SrAs2O6 (P-31m), cell parameters taken from SrSb2O6 by PBE0@PBE -> calculated bandgap 3.9 eV